Compound & Symmetry & Case & Functional & Remark & Result \\
\hline
HgZn$_{3}$Si$_{21}$P$_{3}$ & P-3m1 & - & HSE & without spin-orbit coupling & calculated band gap 0.06 eV \\
TaP(001)/Ir(111) interface & - & - & r2SCAN+rVV10 & - & shortest distance across 2.56 Å \\
K3PaU2S6 & C2/m & - & HSE & - & calculated band gap 0.00 eV \\
DyTaN$_{2}$ & Pnma & - & r2SCAN, Reuss's bound at 300 K & - & Reuss bulk modulus at 300 K by r2SCAN 226.6 GPa \\
Sr$_{2}$Ag$_{2}$SeSF$_{2}$ & P4mm & - & r²SCAN & - & mean electron effective mass 0.36 electron masses \\
AgAu$_{2}$Zn$_{4}$ & R-3m & - & r²SCAN & - & nearest neighbours (Au–Zn) 2.56 Å; nearest neighbours (Ag–Zn) 2.70 Å \\
Pt$_{7}$In & Fm-3m & - & HSE & doubtful & density of states within about 0.2 eV of the Fermi level 0.847 states/eV per atom \\
Zn$_{2}$GeSiN$_{4}$ & P2$_{1}$ & self-trapped electron & r²SCAN & no self-trapped carrier was found & trapping energy 0.00 eV \\
Cs$_{2}$MgCdP$_{2}$ & P-4m2 & - & r2SCAN+rVV10 shifted to the HSE06 gap & - & refractive index at 589 nm (across c) 3.01; refractive index at 589 nm (along c) 2.85 \\
LiTiRuP & F-43m & - & LDA & - & mean electron effective mass 0.62 electron masses \\
Na$_{2}$Fe$_{2}$Cl$_{7}$ & P2$_{1}$ & - & r2SCAN+U+rVV10 shifted to the HSE06 gap & - & refractive index at long wavelengths 1.72; electronic permittivity 2.96; refractive index at 589 nm 1.78; birefringence at long wavelengths 0.030; birefringence at 589 nm 0.043; onset of direct absorption at 1 per μm 2.96 eV \\
Hf$_{7}$Te & Fm-3m & - & r²SCAN & doubtful & mean distance to the nearest neighbour 3.132 Å; lattice constant a 8.858 Å; mean distance from the Hf site to its 12 nearest neighbours 3.132 Å \\
Ti5N2 & C2/c & (100) surface, ending in half a plane of Ti over Ti and N & r²SCAN & - & work function 3.89 eV \\
CsLiSO$_{3}$·2H$_{2}$O & Cm & - & r²SCAN & - & energy above hull 45 meV/atom; cohesive energy 3.87 eV/atom; density 2.79 g/cm³ \\
Pb$_{7}$PoBr$_{12}$ & R-3 & - & r2SCAN+rVV10 & - & field gradient Vzz (Po) 6.08 ×10²¹ V/m²; field gradient's asymmetry (Po) 0.00 \\
SrIrPtAl2 & P4/nmm & - & r²SCAN & - & states at Fermi level with spin-orbit coupling 0.37 per eV per atom \\
La$_{3}$PtTe$_{2}$ & I4/mmm & - & r2SCAN+rVV10 & - & plasma frequency 2.39 eV; rms Fermi velocity 2.65 ×10⁵ m/s; resistivity times mean free path 27.6 ×10⁻¹⁶ Ω m²; lowest plasma frequency 1.38 eV; highest plasma frequency 2.76 eV; resistivity times mean free path along best axis 21.5 ×10⁻¹⁶ Ω m² \\
C11H13ClN2O2 & P21 & H vacancy, site 2a at 0.18 0.02 0.57 & r2SCAN+rVV10 with HSE06 band edges & - & zero phonon line (electron capture at charge 0) 2.49 eV; relaxation energy (electron capture at charge 0) 0.35 eV; mean phonon energy (electron capture at charge 0) 133 meV; emission peak if radiative (electron capture at charge 0) 2.14 eV; emission width at 300 K (electron capture at charge 0) 0.51 eV \\
La$_{3}$Au$_{4}$Si$_{2}$ & C2/m & - & r²SCAN & - & bulk modulus 91 GPa \\
RhPd$_{6}$Ag & P4/mmm & - & r²SCAN & - & absorption of a small sphere in water (400 to 700 nm) 15 μm²/μm³; absorption of a small sphere in water (700 to 1350 nm) 2.9 μm²/μm³ \\
FrLiPbO3 & P21/m & - & r2SCAN shifted to the HSE06 gap & - & calculated onset above band gap 0.25 eV; onset of direct absorption at 10 per μm 3.49 eV; direct absorption at 589 nm 0.00 per μm; efficiency of an ideal solar cell 0.5 μm thick by direct absorption 6.9 % \\
Mg$_{4}$Pd$_{3}$Sn$_{8}$ & P-4m2 & - & r²SCAN & - & states at Fermi level with spin-orbit coupling 0.43 per eV per atom \\
Hf8C5N3 & R-3m & - & r²SCAN & - & elastic constant (C11) 530 GPa; elastic constant (C12) 121 GPa; elastic constant (C13) 129 GPa; elastic constant (C33) 517 GPa; elastic constant (C44) 209 GPa; elastic constant (C14) -9.0 GPa \\
LaRhIrP$_{2}$ & P4/nmm & - & r²SCAN & - & colour CIELAB (L*) 71; colour CIELAB (a*) 2; colour CIELAB (b*) 4; colour CIELAB (C*) 5 \\
SrPd$_{4}$As$_{6}$ & C2/c & - & r²SCAN & - & field gradient Vzz (Sr) -3.56 ×10²¹ V/m²; field gradient's asymmetry (Sr) 0.58; quadrupole coupling size (Sr) 26.3 MHz; highest NQR line (Sr) 4.26 MHz \\
Pd2Se3 & R-3m & - & r2SCAN+rVV10 & - & formation energy -0.30 eV per atom \\
Zn2SnSiO6 & R3 & - & r2SCAN+rVV10 & - & volume 10.0 Å³ per atom \\
WSSe & R3m & (0001) in-plane biaxial strain of +1.5% & BEEF-vdW & - & volume 21.4 Å³ per atom \\
AgCo$_{2}$NiF$_{8}$ & - & (010) film, thickness ≈ 10 Å, indices referred to the ordered cell & r²SCAN & not the ground state & work function 6.52 eV \\
Cu$_{2}$MoBr$_{6}$ & R-3 & (0001) in-plane biaxial strain of +2.4%, no out-of-plane cell relaxation & PBEsol+SOC & - & density of states within about 0.2 eV of the Fermi level 0.525 states/eV per atom; largest spin moment on one atom 1.806 μB; largest orbital moment on one atom, in size 0.065 μB \\
V$_{2}$FeGe & Ama2 & - & r²SCAN & - & mean Bader basin volume (V) 10.8 Å³; mean Bader basin volume (Fe) 12.7 Å³; mean Bader basin volume (Ge) 16.7 Å³ \\
Sc$_{3}$PtIn$_{2}$ & P4/mmm & - & HSE & - & calculated band gap 0.00 eV \\